{"formula": "Ba2Pd7In12", "sg": "P-6", "xc": "r2SCAN", "energy above hull (E_hull) [meV atom⁻¹]": 26, "cohesive energy E_c [eV per atom]": 3.51, "DOS at the Fermi level [per eV per atom]": 0.37, "bare electronic specific heat coefficient γ [mJ/(mol K²)]": 18.3, "crystal density [g/cm3]": 8.55}
{"formula": "Zr2RuRh", "sg": "P4/mmm", "xc": "r2SCAN", "energy above hull (E_hull) [meV atom⁻¹]": 48, "cohesive energy E_c [eV per atom]": 6.53, "DOS at the Fermi level [per eV per atom]": 0.77, "bare electronic specific heat coefficient γ [mJ/(mol K²)]": 7.24, "crystal density [g/cm3]": 9.18}
{"formula": "LiAuAl", "sg": "P63/mmc", "xc": "r2SCAN", "energy above hull (E_hull) [meV atom⁻¹]": 0.0, "cohesive energy E_c [eV per atom]": 3.41, "DOS at the Fermi level [per eV per atom]": 0.27, "bare electronic specific heat coefficient γ [mJ/(mol K²)]": 1.86, "crystal density [g/cm3]": 8.15, "ΔH_f (incl. SOC) [eV per atom]": -0.564}
{"formula": "Mg2Au4Sn", "sg": "C2/m", "xc": "r2SCAN", "energy above hull (E_hull) [meV atom⁻¹]": 75, "cohesive energy E_c [eV per atom]": 3.27, "DOS at the Fermi level [per eV per atom]": 0.26, "bare electronic specific heat coefficient γ [mJ/(mol K²)]": 4.34, "crystal density [g/cm3]": 12.26, "ΔH_f (incl. SOC) [eV per atom]": -0.360}
{"formula": "Y4Nb2In3C3", "sg": "C2/c", "xc": "r2SCAN", "energy above hull (E_hull) [meV atom⁻¹]": 66, "cohesive energy E_c [eV per atom]": 5.54, "DOS at the Fermi level [per eV per atom]": 0.39, "bare electronic specific heat coefficient γ [mJ/(mol K²)]": 10.9, "crystal density [g/cm3]": 6.43}
{"formula": "Ba2Pt2Ge", "sg": "C2/c", "xc": "r2SCAN", "energy above hull (E_hull) [meV atom⁻¹]": 136, "cohesive energy E_c [eV per atom]": 4.70, "DOS at the Fermi level [per eV per atom]": 0.44, "bare electronic specific heat coefficient γ [mJ/(mol K²)]": 5.25, "crystal density [g/cm3]": 9.51, "ΔH_f (incl. SOC) [eV per atom]": -0.804}
{"formula": "Ni3Sn-type lanthanum trialuminide (LaAl3)", "sg": "P63/mmc", "experiment": "density 4.12 g/cm³ (X-ray density)", "xc": "r2SCAN", "energy above hull (E_hull) [meV atom⁻¹]": 0.0, "cohesive energy E_c [eV per atom]": 4.16, "DOS at the Fermi level [per eV per atom]": 0.34, "bare electronic specific heat coefficient γ [mJ/(mol K²)]": 3.20, "crystal density [g/cm3]": 4.07}
{"formula": "Ta2Ni2Ru", "sg": "P4/mbm", "xc": "r2SCAN", "energy above hull (E_hull) [meV atom⁻¹]": 83, "cohesive energy E_c [eV per atom]": 6.59, "DOS at the Fermi level [per eV per atom]": 0.60, "bare electronic specific heat coefficient γ [mJ/(mol K²)]": 7.05, "crystal density [g/cm3]": 13.78, "ΔH_f (incl. SOC) [eV per atom]": -0.291}
{"formula": "Gd3CoNi", "sg": "C2/m", "xc": "r2SCAN", "energy above hull (E_hull) [meV atom⁻¹]": 19, "cohesive energy E_c [eV per atom]": 4.43, "DOS at the Fermi level [per eV per atom]": 0.79, "bare electronic specific heat coefficient γ [mJ/(mol K²)]": 9.35, "crystal density [g/cm3]": 8.41}
{"formula": "MgZrRhCu", "sg": "F-43m", "xc": "r2SCAN", "energy above hull (E_hull) [meV atom⁻¹]": 74, "cohesive energy E_c [eV per atom]": 4.63, "DOS at the Fermi level [per eV per atom]": 0.70, "bare electronic specific heat coefficient γ [mJ/(mol K²)]": 6.60, "crystal density [g/cm3]": 7.20}
{"formula": "RhNb3Te6", "sg": "P6322", "xc": "r2SCAN", "energy above hull (E_hull) [meV atom⁻¹]": 53, "cohesive energy E_c [eV per atom]": 4.33, "DOS at the Fermi level [per eV per atom]": 0.68, "bare electronic specific heat coefficient γ [mJ/(mol K²)]": 16.1, "crystal density [g/cm3]": 7.81, "ΔH_f (incl. SOC) [eV per atom]": -0.486}
{"formula": "Ca2YAu2", "sg": "P4/mbm", "xc": "r2SCAN", "energy above hull (E_hull) [meV atom⁻¹]": 50, "cohesive energy E_c [eV per atom]": 3.75, "DOS at the Fermi level [per eV per atom]": 0.57, "bare electronic specific heat coefficient γ [mJ/(mol K²)]": 6.75, "crystal density [g/cm3]": 7.07, "ΔH_f (incl. SOC) [eV per atom]": -0.736}
{"formula": "Ir6Ga5Al", "sg": "Immm", "xc": "r2SCAN", "energy above hull (E_hull) [meV atom⁻¹]": 15, "cohesive energy E_c [eV per atom]": 5.57, "DOS at the Fermi level [per eV per atom]": 0.27, "bare electronic specific heat coefficient γ [mJ/(mol K²)]": 7.6, "crystal density [g/cm3]": 15.35, "ΔH_f (incl. SOC) [eV per atom]": -0.497}
{"formula": "Mg14ZnSn", "sg": "P-6m2", "xc": "r2SCAN", "energy above hull (E_hull) [meV atom⁻¹]": 47, "cohesive energy E_c [eV per atom]": 1.81, "DOS at the Fermi level [per eV per atom]": 0.38, "bare electronic specific heat coefficient γ [mJ/(mol K²)]": 14.2, "crystal density [g/cm3]": 2.49, "ΔH_f (incl. SOC) [eV per atom]": -0.017}
{"formula": "Rh2Ga9", "sg": "Pc", "experiment": "Sommerfeld coefficient 7.6 mJ/(mol K²) (Rh2Ga9 type)", "xc": "r2SCAN", "energy above hull (E_hull) [meV atom⁻¹]": 5, "cohesive energy E_c [eV per atom]": 3.65, "DOS at the Fermi level [per eV per atom]": 0.22, "bare electronic specific heat coefficient γ [mJ/(mol K²)]": 5.6, "crystal density [g/cm3]": 7.72}
{"formula": "Co5Zn4", "sg": "I4/mmm", "xc": "r2SCAN", "energy above hull (E_hull) [meV atom⁻¹]": 98, "cohesive energy E_c [eV per atom]": 3.23, "DOS at the Fermi level [per eV per atom]": 0.58, "bare electronic specific heat coefficient γ [mJ/(mol K²)]": 12.24, "crystal density [g/cm3]": 8.53}